Computed values

GaP (R3m); r2SCAN meta-GGA; unit cell volume (hexagonal axes, Z = 9) 364.5 Å³
tetragonal hafnium(IV) oxide; r2SCAN meta-GGA; volume of the conventional unit cell (Z = 2) 65.57 Å³
Rb2InScSe4 (I-42m); PET-OMat-S (machine-learned potential); conventional cell volume (16 atoms) 510.6 Å³
caesium hexafluoroplatinate(IV) (P-3m1); PET-MAD-S 1.6+D3(BJ) (machine-learned potential); unit-cell volume (9 atoms) 164.4 Å³; volume per atom 18.27 Å³
Ga2Al2BN5 (R3m); DFT-LDA; volume of the conventional unit cell (hexagonal axes, Z = 3) 292.1 Å³; volume per atom 9.736 Å³
Ti<sub>2</sub>Sn (I4/mmm); GGA-PBEsol; volume of the conventional unit cell (6 atoms) 106.5 Å³
Ge (Ia-3); LAK; unit-cell volume 361.0 Å³; number of atoms in the cell 16
tantalum monoarsenide (P6<sub>3</sub>/mmc); r2SCAN meta-GGA; volume of the unit cell (Z = 2) 69.45 Å³; volume per atom 17.36 Å³
Hf<sub>3</sub>NbNi<sub>2</sub> (Fmm2); DFT-LDA; unit-cell volume (Z = 4) 388.0 Å³
Rb<sub>4</sub>AgH<sub>5</sub> (R-3m); GGA-PBEsol; unit-cell volume (hexagonal axes, Z = 3) 625.4 Å³; volume per atom 20.85 Å³
Al<sub>2</sub>PSbO<sub>8</sub> (Cmmm); r²SCAN+rVV10; volume of the unit cell (24 atoms) 215.9 Å³
Zr<sub>6</sub>Al<sub>2</sub>O (Fm-3m); r2SCAN meta-GGA; cell volume V 692.3 Å³; number of formula units Z 4; volume per atom 19.23 Å³